Computed values

According to r2SCAN, a (100)-oriented surface of BaLi₂SiTe₄ (I4̄2m, tetragonal) (film 11.2 angstroms in thickness) has a surface EA of 4.11 eV.

According to r2SCAN+rVV10, amorphous 63.9TiO₂-13.6La₂O₃-12.2Al₂O₃-10.2Nb₂O₅ (mol%) (remark: a learned potential made the glass) has a high-frequency dielectric constant ε_∞ of 4.48 and an ε_static of 21.5.

According to r2SCAN, ZnPtPdLa₂ (P2₁/m, monoclinic) has an unscreened plasma energy of the conduction electrons of 3.18 eV, a lowest unscreened intraband plasma energy over electric-field directions of 2.48 eV, a position of the lowest plasmon resonance of 11.67 eV, a −ε_1/ε_2 at 633 nm of 0.25, an opaque-surface solar absorptance α_sol of 43 % and a luminous transmittance of a 10 nm thick film of 36 %.

According to r2SCAN, LiMgPd2In2 (P-3m1) has an asymmetry parameter of the electric field gradient at In of 0.00, an In quadrupolar coupling constant C_Q (absolute value) of 67.3 MHz and a highest ν_NQR(In) of 11.2 MHz.

According to HSE06 + SOC, conduction electrons in Zr₃N₄ (Fd3̄m, cubic) has a (PF/τ)_max (300 K) of 5.4 ×10¹⁰ W/(m K² s), a (PF/τ)_max (600 K) of 15 ×10¹⁰ W/(m K² s) and a (PF/τ)_max (900 K) of 27 ×10¹⁰ W/(m K² s).

At the r2SCAN with HSE06 band edges level, manganese in an interstitial position in anatase TiO₂ (remark: further charges may be stable) shows an unpaired-electron count n_unp at a net charge of +6 of 3, an unpaired-electron count n_unp at a net charge of +5 of 2, an unpaired-electron count n_unp at a net charge of +4 of 3, an unpaired-electron count n_unp at a net charge of +3 of 4 and an unpaired-electron count n_unp at a net charge of +2 of 3.

At the SOGGA level, RbSbF₃Br (P1̄, triclinic) shows a theoretical lowest direct bandgap of 3.837 eV.

At the HSE06 level, SnNa₂Te₃ (Cmc2₁, orthorhombic) (same cell size and shape as Ag₂SnTe₃) shows a theoretical energy gap of 1.30 eV.

At the r2SCAN level, SrAu2Sn2 (I4/mmm) shows a cell volume per atom of 25.4 A^3/atom.

According to r2SCAN, Mg2Pd3Ga2 (C2/m) has a reflectance at a wavelength of 450 nm of 52 %, a reflectance at a wavelength of 550 nm of 63 %, a reflectance at a wavelength of 633 nm of 72 % and a reflectance at a wavelength of 650 nm of 72 %.

According to r2SCAN, LaNiPdP2 (P4/nmm) has a real permittivity ε′ at 633 nm of 2.8 and an ε_2 at 633 nm of 16.

According to LDA, a sheet of Ga2SeS (R3m) (1 layer) has a cleavage energy E_cl of 0.14 J m⁻².

According to HSE06, KSi₃As₃ (Pbam, orthorhombic) (temperature: 300) has a phonon thermal conductivity along c at 300 K from Boltzmann transport calculations with the HSE06 hybrid functional of 4.86 W/m·K.

At the r2SCAN level, AlZn₁₄Ag (Amm2, orthorhombic) shows an average Ag Bader charge of -0.69 e, an average Zn Bader charge of -0.02 e and an average Al Bader charge of 1.02 e.

At the r2SCAN+U level, SnMn₂CeO₆ (R3, rhombohedral) shows an average Bader volume of Ce of 15.7 Å^3, an average Bader volume of Mn of 10.5 Å^3, an average Bader volume of Sn of 10.2 Å^3 and an average Bader volume of O of 13.6 Å^3.

According to HSE06, ZnMgSi₂Sb₃P (P1, triclinic) (+1.6% axial strain in the [001] direction) has a lattice parameter a of 5.975 Å, a cell length b of 6.079 Å, a lattice parameter c of 7.228 Å, a ρ of 4.245 g/cm³, a mean nearest-neighbour distance of 2.448 Å and a smallest first-neighbour distance of silicon of 2.294 Å.

According to r2SCAN+rVV10, Fd3̄m ZrW₂(111)/R3m InSe(0001) (remark: this method failed a lab check: work of separation) has a work of separation (WoS) of 2.08 J m⁻².

At the HSE06 level, an oxygen vacancy in CaFe2O4-type Y₂SrO₄ (Wyck. 4c, x/a = 0.49, y/b = 0.25, z/c = 0.28) (remark: further charges may be stable) shows a zero-phonon line (ZPL) for hole capture at q = +1 of 3.03 eV, a relaxation energy E_rel (hole capture, initial charge +1) of 1.00 eV, a mean phonon energy of the q → q + 1 hole-capture transition with q = +1 of 48 meV, a lower-bound estimate of the Huang–Rhys parameter S for hole trapping in charge state +1 of 20.7, a classical activation barrier to radiationless hole capture at a centre of charge +1 of 1.03 eV and a luminescence peak if a centre of charge +1 captures a hole radiatively of 2.03 eV.

According to MACE-MPA-0 (machine-learned potential), IrHf₃Zr₂ (R3̄m, rhombohedral) has a lowest optical-branch frequency at the BZ center (negative for an imaginary mode) of 59.02 cm^-1.

According to r2SCAN, crystalline IrTa on amorphous ZrO2 with 2 O/nm² between them (remark: a learned potential made the glass) has a Φ_m,vac (separated metal slab) of 4.769 eV and a work per unit area to separate the interface without relaxation of 3.728 J m⁻².

According to r2SCAN+rVV10, C₉H₇ClF₃NO₄S (P1̄, triclinic) has a cell volume per atom of 10.8 A^3/atom.

At the r2SCAN level, GaBiO₃ (R3c, rhombohedral) shows a formation enthalpy of -1.65 eV per atom.

At the r2SCAN level, Ba2AgTaO6 (Fm-3m) shows a highest phonon frequency ω_max of 777 cm^-1, a mean phonon frequency of 271 cm^-1, a Debye temperature θ_D from the average phonon frequency of 519 K, a largest phonon DOS gap of 89 cm^-1, an E_ZPE of 50.3 meV atom⁻¹ and a mass-specific isochoric heat capacity at 298 K of 0.319 kJ/(kg K).

At the r2SCAN level, ZrCe₂Ca₃N₆ (C2/m, monoclinic) shows a 2p orbital population per N atom (occupied states) of 4.2 and a DOS-weighted average of E − E_VBM over occupied N 2p states of -1.39 eV.